Simulation summary

C10H20ClNO3 (Cc) by r2SCAN+rVV10 -> C 2p orbital occupancy per atom 2.9, occupied C 2p band center relative to the valence band maximum -4.47 eV, H 1s orbital occupancy per atom 0.7, occupied H 1s band center relative to the valence band maximum -4.72 eV, O 2p orbital occupancy per atom 4.7, occupied O 2p band center relative to the valence band maximum -3.32 eV
Al6ThY (P-6m2) by r2SCAN meta-GGA -> Y 4d orbital occupancy per atom 2.3, occupied Y 4d band center relative to the Fermi level -2.13 eV, Th 6d orbital occupancy per atom 3.3, occupied Th 6d band center relative to the Fermi level -2.49 eV, Th 5f orbital occupancy per atom 0.4, occupied Th 5f band center relative to the Fermi level -1.40 eV